First-principles data

crystal, symmetry, case, method, remark, highest zone-center phonon frequency [cm-1]
monoclinic Au2Ga2Te3Se, "C2, No. 5", -2.4% (001) biaxial strain, SevenNet-l3i5 (machine-learned potential), without LO-TO splitting, 193